Simulation summary

We ran r²SCAN+rVV10 on RbLaSe2(10-11) (R-3m) grown on InGaAs2(100) (P-4m2) [zincblende (110)] and found that its work of separation is 0.43 J/m², its shortest distance across is 2.38 Å and its interface dipole is -1.47 eV.

When NiAs(10-10) (P63/mmc) grown on VTc(110) (Pm-3m) is calculated with r²SCAN+rVV10, the work of separation is 3.27 J/m², the shortest distance across is 2.40 Å and the contact potential is 0.302 eV.

When Fd-3m Lu2Sn2O7(110) on Fm-3m PbSe(110) is calculated with r²SCAN+rVV10, the work of separation is 0.66 J/m², the shortest distance across is 2.21 Å and the interface dipole is -0.06 eV.

When MgWO4(110) (P2/c) grown on BaSnO3(110) (Pm-3m) is calculated with r²SCAN+rVV10, the work of separation is 1.59 J/m², the shortest distance across is 1.85 Å and the interface dipole is 1.40 eV.